Calculated properties

Within r2SCAN+rVV10, orthorhombic LaSbTe3 (space group Pnma) is found to have a unit cell volume (20 atoms) of 639.0 Å³.
Within DFT (PBEsol), cubic BaSrAlNbO6 (space group F-43m) is found to have a unit cell volume (Z = 4) of 484.6 Å³.
Within DFT (PBE), ScNiB2 (space group Pnma) is found to have a volume of the unit cell of 166.6 Å³ and a number of atoms in the cell of 16.
triclinic ZnScAlSSe3 (space group P1) was studied in DFT (PBEsol), where its unit cell volume (Z = 1) equals 173.4 Å³ and its volume per atom equals 24.78 Å³.
chalcopyrite CuAlSe2 (space group I-42d) was studied in HSE06 hybrid DFT, where its volume of the unit cell equals 350.9 Å³ and its number of atoms in the cell equals 16.
orthorhombic LaSiCN (space group I212121) was studied in HSE06 hybrid DFT, where its conventional cell volume equals 219.4 Å³ and its number of formula units Z equals 4.
tetragonal Y2TiIr4Ge3 (space group P-4m2) was studied in r2SCAN meta-GGA, where its unit cell volume equals 178.5 Å³ and its number of formula units Z equals 1.
Within PET-OMat-S (machine-learned potential), orthorhombic Nb3V (space group Cmcm) is found to have a unit cell volume (16 atoms) of 275.0 Å³.
Within DFT (PBEsol), Hg2SeTe (space group P3m1) is found to have a cell volume V (12 atoms) of 379.7 Å³.
tetragonal Pb4Ga4GeS12 (space group P-421c) was studied in rev-vdW-DF2, where its unit cell volume (42 atoms) equals 994.6 Å³.
Within HSE06 hybrid DFT, monoclinic Lu7Sc5O18 (space group Pm) is found to have a cell volume of 364.5 Å³ and a number of atoms in the cell of 30.
Within DFT (PBEsol), tetragonal Ni4CuAl5 (space group P4/mmm) is found to have a unit cell volume of 119.3 Å³ and a number of atoms in the cell of 10.
Within r2SCAN meta-GGA, monoclinic SnSiGe2O8 (space group C2/c) is found to have a volume of the unit cell (48 atoms) of 460.4 Å³.
Within r2SCAN+rVV10, AlBNAs (space group P3m1) is found to have a unit cell volume (Z = 1) of 56.00 Å³ and a volume per atom of 14.00 Å³.
MnO (space group P42/mmc) was studied in DFT-LDA (remark: not the ground state), where its unit cell volume equals 40.15 Å³ and its number of formula units Z equals 2.
orthorhombic Y3Ru2Si3 (space group Cmcm) was studied in r2SCAN meta-GGA, where its volume of the unit cell (32 atoms) equals 617.0 Å³ and its volume per atom equals 19.28 Å³.
Within DFT (PBEsol), Ba2LaAcO4Cl2 (space group Amm2) is found to have a volume of the conventional unit cell of 455.8 Å³ and a number of formula units Z of 2.
Within r2SCAN meta-GGA, orthorhombic Ba2RhPd (space group Pmma) is found to have a cell volume of 246.0 Å³, a number of atoms in the cell of 8 and a volume per atom of 30.75 Å³.
ZrNbFe2P2 (space group Pmn21) was studied in MACE-MPA-0 (machine-learned potential), where its volume of the unit cell equals 160.6 Å³ and its number of atoms in the cell equals 12.
hexagonal Ni7Cu4Zn (space group P63) was studied in r2SCAN meta-GGA, where its conventional cell volume (24 atoms) equals 263.8 Å³.
Within rVV10, cubic SrPdTe (space group F-43m) is found to have a unit-cell volume of 339.3 Å³ and a number of formula units Z of 4.
cubic Nb12Fe2PdRu (space group Fm-3) was studied in r2SCAN meta-GGA, where its volume of the unit cell (Z = 4) equals 1066 Å³.
Within r2SCAN meta-GGA, rhombohedral RbSCN (space group R3m) is found to have a unit cell volume (hexagonal axes, Z = 3) of 295.2 Å³.
Within DFT (PBE), rocksalt NaI is found to have a conventional cell volume (8 atoms) of 277.6 Å³ and a volume per atom of 34.70 Å³.